Computed values

[r²SCAN + spin-orbit coupling] Ag2HgSiSe3S in Cm, monoclinic (remark: The undoped crystal's own electrons and holes change the coefficient by 10 μV/K or more up to 10¹⁸ per cm³ at 600 K and up to 10¹⁹ at 900 K, and the second set's often at heavier doping and lower temperature too. Those values, of which some even have their sign reversed, hang on the gap, and on giving electrons and holes the same relaxation time. r2SCAN usually makes a gap too narrow. HSE06 gives these bands a gap of 1.21 eV): intrinsic thermopower at 600 K = -360 μV K⁻¹, intrinsic thermopower at 900 K = -261 μV K⁻¹
[HSE06 + spin-orbit coupling] Ca4Sb2Te in I-42d, tetragonal: undoped a-axis Seebeck coefficient at 900 K = 548 μV K⁻¹, Seebeck coefficient Sc of the undoped material at 900 K = 433 μV K⁻¹